First-principles data

crystal	symmetry	system	functional	isotopically pure lattice thermal conductivity [W/(m K)]	isochoric heat capacity Cv [MJ/(m³ K)]	heat-capacity-weighted anharmonic linewidth-to-frequency ratio in percent	cubic force at classical thermal amplitudes (% of harmonic)
Zn4B6O12Te	I-43m	at 300 K	r²SCAN	15	2.39	0.99	12